At the r2SCAN+D3(BJ) level, BrOSr [C2/m] shows a unit-cell volume (12 atoms) of 292.8 Å³ and a volume per atom of 24.40 Å³.

According to AM05, BeHSbSr [P3m1] has a unit-cell volume (Z = 1) of 74.36 Å³ and a volume per atom of 18.59 Å³.

At the PBEsol+D3(BJ) level, zinc-blende MgSe [F-43m] shows a unit-cell volume of 207.3 Å³ and a number of formula units Z of 4.

At the PW91 level, CsCl-type AlCo shows a unit-cell volume (2 atoms) of 23.28 Å³.

At the r2SCAN+U level, F2MnO2Ti [Pmmm] shows a unit-cell volume of 140.3 Å³ and a number of atoms in the cell of 12.

According to r2SCAN meta-GGA, the magnesium tantalum oxide MgTa6O16 [Pm] has a unit-cell volume of 269.1 Å³, a number of formula units Z of 1 and a volume per atom of 11.70 Å³.

At the r2SCAN meta-GGA level, rocksalt germanium(II) selenide shows a unit-cell volume of 177.1 Å³ and a number of formula units Z of 4.

According to r2SCAN meta-GGA, AuSn3 [Im-3] has a unit-cell volume (32 atoms) of 891.2 Å³.

At the DFT (PBE) level, the manganese cobalt nickel antimonide Mn2CoNiSb2 [R3m] shows a unit-cell volume (hexagonal axes) of 301.4 Å³ and a number of atoms in the cell of 18.

At the r2SCAN meta-GGA level, the lanthanum copper nickel oxide La2CuNiO5 [C2/m] shows a unit-cell volume of 464.4 Å³ and a number of formula units Z of 4.

According to DFT (PBEsol), the scandium aluminum nitride Sc5AlN6 [C2/m] has a unit-cell volume of 257.2 Å³ and a number of formula units Z of 2.

According to r2SCAN meta-GGA, Ga2GeP4Zn [I-4] has a unit-cell volume (Z = 2) of 321.0 Å³.

According to PET-OMat-S (machine-learned potential), AlFe2O9Sb3 [Cmmm] has a unit-cell volume of 354.5 Å³, a number of atoms in the cell of 30 and a volume per atom of 11.82 Å³.

According to MACE-MPA-0 (machine-learned potential), the potassium sodium manganese chloride KNaMnCl6 [P312] has a unit-cell volume of 281.3 Å³, a number of formula units Z of 1 and a volume per atom of 31.26 Å³.

At the vdW-DF2 level, BaSrCuSb [F-43m] shows a unit-cell volume of 568.0 Å³ and a number of formula units Z of 4.

According to r2SCAN meta-GGA, disodium peroxide [P-62m] has a unit-cell volume of 145.6 Å³ and a number of formula units Z of 3.